tetragonal magnesium indium telluride MgIn2Te4 (P-42c) by r2SCAN+rVV10 => unit cell volume 492.8 Å³, number of atoms in the cell 14
tetragonal indium vanadium oxide InVO4 (I4_1/a) by SevenNet-0+D3(BJ) (machine-learned potential) => unit cell volume (Z = 4) 269.8 Å³
tetragonal yttrium cobalt phosphide Y2Co5P2 (P4/mmm) by PET-OMat-S (machine-learned potential) => unit cell volume 127.4 Å³, number of formula units Z 1
orthorhombic neodymium platinum oxide Nd2PtO4 (Fmmm) by PET-OMat-S (machine-learned potential) => unit cell volume (Z = 4) 418.4 Å³
rhombohedral Ti-Cu-Al compound Ti2CuAl4 (R-3m) by DFT-PBEsol => unit cell volume (hexagonal axes, Z = 3) 322.1 Å³
trigonal Pt-Al compound PtAl (P3m1) by DFT-PBE => unit cell volume 123.9 Å³, number of atoms in the cell 8, volume per atom 15.49 Å³
monoclinic potassium nickel oxide KNi2O4 (P2_1/m) by r2SCANh => unit cell volume 172.3 Å³, number of atoms in the cell 14
tetragonal Nb-Cu compound NbCu2 (I4/mmm) by DFT (r2SCAN) => unit cell volume 82.04 Å³, number of formula units Z 2
monoclinic cobalt nickel bromide CoNiBr4 (C2/m) by DFT (LDA) => unit cell volume (Z = 2) 254.3 Å³
PdIrSi (Amm2) by PET-OMat-S (machine-learned potential) => unit cell volume (18 atoms) 260.5 Å³
Ir2NiSi6 (Immm) by PET-OMat-S (machine-learned potential) => unit cell volume (18 atoms) 267.1 Å³, volume per atom 14.84 Å³
cubic In-Bi compound In2Bi3 (I-43d) by DFT (r2SCAN) => unit cell volume (40 atoms) 1304 Å³, volume per atom 32.61 Å³
CaCu4P2 (R-3m) by hybrid DFT (HSE06) => unit cell volume (hexagonal axes, Z = 3) 316.3 Å³, volume per atom 15.06 Å³
ilmenite-type NiTiO3 by rigid-ion Morse (force field) (remark: not the ground state) => unit cell volume (hexagonal axes, 30 atoms) 311.8 Å³
TaPd (P4/nmm) by DFT (LDA) => unit cell volume 63.06 Å³, number of formula units Z 2
MoPtB2 (Pnma) by SevenNet-l3i5 (machine-learned potential) => unit cell volume 176.5 Å³, number of formula units Z 4